Within PBEsol+DMFT, Sn3NbS2Se3 [P3m1, no. 156] is found to have an electronic heat capacity coefficient γ of 5.832 mJ/(mol K²).
Within PBEsol+DMFT, PtRu [R-3m, no. 166] is found to have an electronic heat capacity coefficient γ of 8.752 mJ/(mol K²).
The (0001) surface of Mg6Ir2Rh [P-3m1] (8.4 Å film) was studied in PBEsol+DMFT, where its electronic heat capacity coefficient γ equals 10.224 mJ/(mol K²).
Pd4Ni [I4/mmm, no. 139] (uniaxial strain ∥ [110]: +2%, transverse dimensions constant) was studied in PBEsol+DMFT, where its electronic heat capacity coefficient γ equals 42.165 mJ/(mol K²).